DFT results

## Sn2InTlCl8 (space group P-1)
r2SCAN+rVV10 results
5s orbital population per Sn atom (occupied states): 1.9
VBM-referenced center of mass of the occupied Sn 5s partial DOS: -4.34 eV
5p orbital population per Sn atom (occupied states): 1.3
3p orbital population per Cl atom (occupied states): 5.4
VBM-referenced center of mass of the occupied Cl 3p partial DOS: -2.19 eV

## lithium silicofluoride (space group P321)
HSE06 results
theoretical minimum direct energy gap: 11.03 eV

## orthorhombic MnNiGe (space group Pnma)
PBEsol+DMFT at 600 K with a fixed double counting results
minimum of the magnetic-ion character at the VBM and at the CBM (DMFT, 0 if gapless or if the gap is set by a wide band): 0.00 %

## W7Nb (space group P4/mmm)
r2SCAN results
formation enthalpy: -0.04 eV/atom

## Sr6Co2RuO12 (space group C2/m)
HSE06 results
magnitude of the largest Ru magnetic moment within atomic spheres: 1.64 μ_B
magnitude of the largest Co magnetic moment within atomic spheres: 1.64 μ_B
magnitude of the largest O magnetic moment within atomic spheres: 0.13 μ_B

## CeMn2Si2 (space group I4/mmm)
r2SCAN results
d ln μ/d ln V of the magnetic moment μ: 0.89
B: 79.8 GPa

## hafnium vanadate (space group Pmmn)
r2SCAN+U results
net spin moment: 0.00 Bohr magnetons per atom

## Ru6NbTa5 (space group Immm)
r2SCAN results
remark: metallic, and in good metals electrons carry most of the heat
Pugh ratio (K/G): 2.80
vl: 5.26 km s⁻¹
shear sound velocity: 2.59 km s⁻¹
vm: 2.91 km s⁻¹
Debye temperature θD: 345 K
minimal lattice thermal conductivity (k_min): 0.92 W m⁻¹ K⁻¹

## TiTlRbO3 (space group Cmcm)
r2SCAN results
energy above hull (E_hull): 17 meV per atom
crystal binding energy relative to isolated atoms: 5.01 eV/atom
crystal density: 5.57 g/cm³
formation energy with SOC: -2.312 eV/atom

## SnCdCu2Te4 (space group I-42m), antisite Cd on the Cu sublattice (Cd(Cu))
HSE06 results
transition level ε(+/0) measured from the VBM: 0.69 eV
transition level ε(+/0) measured down from the CBM: 0.02 eV

## Ti2V2O7(010) surface (space group C2/m), 8.6 Å slab
PBEsol results
vacuum work function: 4.71 eV

## stannite GaZn2CuSe4 (space group I-42m)
r2SCAN results
cv at 298 K: 0.326 J/(g K)

## Cs3GeF7 (space group P4/mbm)
r2SCAN results
hole effective mass in the ab plane: 2.1 m_0

## Sn3Li4Se8 (space group R-3m)
r2SCAN results
5s orbital population per Sn atom (occupied states): 1.2
VBM-referenced center of mass of the occupied Sn 5s partial DOS: -7.44 eV
5p orbital population per Sn atom (occupied states): 2.0
4p orbital population per Se atom (occupied states): 4.7
VBM-referenced center of mass of the occupied Se 4p partial DOS: -1.85 eV

## Sn3Pd12Nb (space group P4/mmm)
r2SCAN results
bare plasma frequency ωpl: 2.18 eV
rms electron group velocity at EF: 4.10 ×10⁵ m/s
ρ·λ: 44.6 ×10⁻¹⁶ Ω m²
smallest principal plasma frequency: 1.19 eV
maximum Drude plasma frequency: 2.54 eV
resistivity–mean free path product along the best axis: 33.0 ×10⁻¹⁶ Ω m²

## NaSr3GdP3O12F (space group P-3)
r2SCAN results
Bader partial charge averaged over Na sites: 0.90 e
Bader partial charge averaged over Sr sites: 1.69 e
Bader partial charge averaged over Gd sites: 2.27 e
Bader partial charge averaged over P sites: 3.86 e
Bader partial charge averaged over O sites: -1.58 e
Bader partial charge averaged over F sites: -0.86 e